Calculated properties

Task: estimate the PBEsol+SOC result for TaVSiC3 (space group P3m1) (+1% uniaxial strain along [1-100]).
Answer: density of states within about 0.2 eV of the Fermi level 0.473 states/eV per atom

Task: estimate the r2SCAN+rVV10 result for SiO2(10-10) (P3221) covered by HfO2(010) (Pbca).
Answer: shortest distance across 1.64 Å

Q: What does DFT (r2SCAN) give for SnIrZr2 (space group P21/m)?
A: The formation energy is -0.70 eV per atom.

Q: What does r2SCAN+rVV10 give for C7H3NO4Pb(011) (space group P21/c) (outermost layer H (out of C2O2H3), subsurface H (out of ONH), C, half a plane of C, PbO, ON (out of ONH), Pb, C2O2H2 (out of C2O2H3) and OH, from the bulk band edges)?
A: The surface ionization energy is 6.17 eV.